With r²SCAN, we obtain for the lanthanum copper phosphide LaCu3P2 (space group C2/m, no. 12) a fraction of incident sunlight absorbed by an opaque specimen of 53 %, a visible transmittance T_vis at a film thickness of 10 nm of 26 %, a spectral extent of optical hyperbolicity of 0.00 eV and an average interband dielectric loss factor ε″ over the 800–2500 nm band of 19.
Calculations on a Pm-3m YB6(110) contact on P6_3mc CdS(11-20) with r2SCAN+rVV10 with HSE06 band edges (remark: this method failed a lab check: a barrier's change between two metals on one substrate) yield a Schottky barrier height for electrons of 0.309 eV and a Schottky barrier height for holes of 1.88 eV.
Calculations on BaAg2Au2 (space group I4/mmm) with r²SCAN yield a shear modulus of 14.8 GPa, a Young modulus of 41.3 GPa, a Poisson ratio of 0.39, a D_calc of 10.2 g/cm^3, a bulk modulus of elasticity of 61.6 GPa and a Ranganathan–Ostoja-Starzewski anisotropy index of 0.48.
Calculations on N on O's site in zircon-type YAsO4 (space group I41/amd) (in the growth that favours it most) with r2SCAN with HSE06 band edges yield an E_f(q = +1, E_F = E_VBM) of 2.03 eV, an E_f(q = 0, E_F = E_VBM) of 3.47 eV and an E_f(q = -1, E_F = E_VBM) of 6.44 eV.